DFT results

r2SCAN+U gives TlPuBr5 (C2/c) a unit-cell volume of 1086 Å³ and a number of formula units Z of 4. DFT (r2SCAN) gives ZrZn2Cs2Se4S (C2/m, monoclinic) a unit cell volume (Z = 2) of 585.0 Å³. vdW-DF2 gives ZrClBr2 (Cmcm, orthorhombic) a unit-cell volume (Z = 4) of 505.6 Å³. DFT (r2SCAN) predicts that CuAc2RbSeS3 (Cmcm, orthorhombic) has a unit cell volume of 951.7 Å³ and a number of atoms in the cell of 32. DFT (r2SCAN) predicts that ordered Mg0.8Zn0.2Se (Cmc2_1, orthorhombic) has a unit cell volume (40 atoms) of 1023 Å³. PET-OMat-S (machine-learned potential) gives WZ indium(III) phosphide a unit cell volume (Z = 2) of 105.8 Å³. DFT (PBEsol) gives ZrSi3O8 (Cmmm) a volume of the conventional unit cell of 217.3 Å³ and a number of atoms in the cell of 24. rMS-RPBEl gives RuPdCaSi2 (F222, orthorhombic) a cell volume V of 340.9 Å³ and a number of formula units Z of 4.